Computed values

crystal; space group; case; functional; result
Sr4RuO6; R-3c, no. 167; at 600 K; r2SCAN; "lattice thermal conductivity along the a axis 2.2 W/m·K; b-direction phonon thermal conductivity k_ph 2.2 W/m·K; LTC along the c-axis 2.7 W/m·K"
Co5Ir2; C2/m, no. 12; -; r2SCAN; average volume per atom 12.2 Å3/atom